First-principles data

We ran r²SCAN on Ta$_{2}$AlB$_{6}$ [P6/mmm, #191] (remark: metallic, and in good metals electrons carry most of the heat) and found that its bulk over shear modulus is 1.62, its longitudinal sound speed is 7.28 km/s, its transverse sound speed is 4.24 km/s, its mean sound speed is 4.70 km/s, its Debye temperature is 676 K and its minimum lattice thermal conductivity is 2.0 W/(m K). When Ca4AsNSe [I4mm, no. 107] is calculated with r²SCAN, the bulk over shear modulus is 1.45, the longitudinal sound speed is 5.78 km/s, the transverse sound speed is 3.47 km/s, the mean sound speed is 3.83 km/s, the Debye temperature is 400 K and the minimum lattice thermal conductivity is 0.87 W/(m K).